Ta2VC in P63/mmc
functional: r2SCAN
cell volume (Z = 2): 112.9 Å³